formula  space group  theory  remark  magnetic moment [μB per formula unit]
trigonal NaO8Rb2TlW2  P-3m1  HSE  -  0.00
orthorhombic IrTe3  Pnnm  r2SCAN+rVV10  -  0.00
orthorhombic V2N (divanadium nitride)  Pnnm  r²SCAN  -  0.00
Ca3SnS4  Pmmm  HSE  -  0.00
NbCo6Ti5  Cmmm  GGA-PBEsol  another spin order may be lower  5.18
hexagonal AsCsHg  P63/mmc  HSEsol  -  0.00
Chevrel-phase Mo3Te4  -  GGA-PBEsol  -  0.00
monoclinic CaCl4Ge2  C2/m  HSEsol  -  0.00